Computed values

Crystal  Symmetry  Theory  Largest on-site spin moment [μ_B]
GdCuO2  R-3m  DFT (PBEsol)  6.843
RbAmCO5  P63/mmc, #194  r2SCAN meta-GGA  4.495